With PET-OMAD-S (machine-learned potential), we obtain for monoclinic AlAs5Ga7P3 (Pm, monoclinic) a unit-cell volume of 347.6 Å³ and a number of atoms in the cell of 16.
Calculations on rhombohedral Ho2I2Se (R-3m, rhombohedral) with r²SCAN+D4 yield a cell volume V (hexagonal axes) of 464.8 Å³ and a number of formula units Z of 3.
With r²SCAN, we obtain for hexagonal barium strontium platinum carbide (BaSrPt2C6) (P6mm, hexagonal) a volume of the conventional unit cell of 156.6 Å³ and a number of formula units Z of 1.
With revTPSS, we obtain for hexagonal AsHfPTi (P63mc, hexagonal) a cell volume of 137.4 Å³, a number of atoms in the cell of 8 and a volume per atom of 17.18 Å³.
With r²SCAN, we obtain for TiAgAuGa (P4/nmm) a cell volume V (Z = 2) of 135.0 Å³.
With LDA, we obtain for ScPt2Zn (I4/mmm) a unit cell volume (Z = 2) of 119.3 Å³.
With rigid-ion Morse (force field), we obtain for ZrTiO4 (C2/m) a unit-cell volume (24 atoms) of 308.1 Å³.
With r²SCAN, we obtain for hexagonal intermetallic Li4OsIr (P63/mmc, hexagonal) a unit cell volume of 173.6 Å³ and a number of atoms in the cell of 12.
With r²SCAN, we obtain for trigonal lutetium aluminum silicide (LuAl2Si2) (P-3m1, trigonal) a volume of the conventional unit cell of 96.10 Å³ and a number of atoms in the cell of 5.
With SevenNet-0 (machine-learned potential), we obtain for tetragonal barium hafnium tin oxide (Ba3HfSn2O9) (P4/mmm, tetragonal) a cell volume V (15 atoms) of 221.0 Å³.
Calculations on PdSi2 (Pnnm) with TM yield a conventional cell volume of 92.58 Å³ and a number of formula units Z of 2.
Calculations on D022 NbAl3 (I4/mmm) with r²SCAN yield a volume of the unit cell of 126.1 Å³, a number of formula units Z of 2 and a volume per atom of 15.76 Å³.
With GGA-PBEsol, we obtain for tetragonal Al2FeMnNi2Ti2 (P-4m2, tetragonal) a unit cell volume of 97.47 Å³ and a number of atoms in the cell of 8.
Calculations on L12 Co3Ti with EAM (force field) yield a unit cell volume of 50.50 Å³, a number of formula units Z of 1 and a volume per atom of 12.62 Å³.
Calculations on cubic GePtS (P213, cubic) with r²SCAN+rVV10 yield a unit cell volume (12 atoms) of 203.4 Å³.
Calculations on monoclinic lithium chromium titanium sulfide (Li4CrTi3S8) (Cm, monoclinic) with r²SCAN yield a conventional cell volume (Z = 2) of 516.8 Å³.
Calculations on EuPO3 (P-3m1) with r²SCAN+rVV10 yield a unit-cell volume of 137.2 Å³ and a number of formula units Z of 2.
Calculations on rhombohedral La2Po3 (R-3m, rhombohedral) with r²SCAN yield a volume of the unit cell (hexagonal axes) of 654.0 Å³, a number of atoms in the cell of 15 and a volume per atom of 43.60 Å³.
Calculations on Hf2AlO (P63/mmc) with r²SCAN+rVV10 yield a volume of the conventional unit cell of 122.0 Å³ and a number of atoms in the cell of 8.
Calculations on PdNiAu6 (I4/mmm) with EAM (force field) yield a cell volume of 256.2 Å³ and a number of atoms in the cell of 16.
Calculations on monoclinic Bi2GaSbTe6 (Pm, monoclinic) with r²SCAN+rVV10 yield a unit-cell volume of 326.3 Å³ and a number of atoms in the cell of 10.
With r²SCAN+rVV10, we obtain for rhombohedral lead tin selenide (Pb4SnSe5) (R-3m, rhombohedral) a cell volume (hexagonal axes, Z = 3) of 855.9 Å³ and a volume per atom of 28.53 Å³.
Calculations on hexagonal chromium molybdenum sulfide (CrMoS4) (P-6m2, hexagonal) with r²SCAN+rVV10 yield a unit-cell volume (6 atoms) of 106.0 Å³.
Calculations on rhombohedral hafnium tantalum niobium nitride (HfTa2Nb2N5) (R-3m, rhombohedral) with PET-OMat-S (machine-learned potential) yield a conventional cell volume (hexagonal axes, 30 atoms) of 332.4 Å³.